* Zr7Zn (No. 225): r2SCAN σ_abs/V for a small spherical nanoparticle in water at λ = 400–700 nm 16 μm²/μm³, σ_abs/V for a small spherical nanoparticle in water at λ = 700–1350 nm 3.8 μm²/μm³
* SrAu2ZnGa2 (No. 164): r2SCAN σ_abs/V for a small spherical nanoparticle in water at λ = 400–700 nm 14 μm²/μm³, σ_abs/V for a small spherical nanoparticle in water at λ = 700–1350 nm 3.2 μm²/μm³
* LaYAu (Amm2): r2SCAN σ_abs/V for a small spherical nanoparticle in water at λ = 400–700 nm 23 μm²/μm³, σ_abs/V for a small spherical nanoparticle in water at λ = 700–1350 nm 5.2 μm²/μm³
* Ni5ZnAl6 (No. 65): r2SCAN σ_abs/V for a small spherical nanoparticle in water at λ = 400–700 nm 16 μm²/μm³, σ_abs/V for a small spherical nanoparticle in water at λ = 700–1350 nm 9.0 μm²/μm³
* Hf3Rh2Ir (No. 164): r2SCAN σ_abs/V for a small spherical nanoparticle in water at λ = 400–700 nm 21 μm²/μm³, σ_abs/V for a small spherical nanoparticle in water at λ = 700–1350 nm 5.4 μm²/μm³
* SrPt2In2 (I4/mmm): r2SCAN σ_abs/V for a small spherical nanoparticle in water at λ = 400–700 nm 26 μm²/μm³, σ_abs/V for a small spherical nanoparticle in water at λ = 700–1350 nm 6.1 μm²/μm³
* Rh2Zn2B (No. 127): r2SCAN σ_abs/V for a small spherical nanoparticle in water at λ = 400–700 nm 20 μm²/μm³, σ_abs/V for a small spherical nanoparticle in water at λ = 700–1350 nm 3.1 μm²/μm³
* Mg4NiRh3 (No. 166): r2SCAN σ_abs/V for a small spherical nanoparticle in water at λ = 400–700 nm 23 μm²/μm³, σ_abs/V for a small spherical nanoparticle in water at λ = 700–1350 nm 6.3 μm²/μm³